## La2V2N5 (lanthanum vanadium nitride) (C2/m)
DFT (r2SCAN) results
n(N 2p) per atom summed over filled states: 4.0
mean energy of the filled nitrogen 2p states measured from the Fermi level: -3.90 eV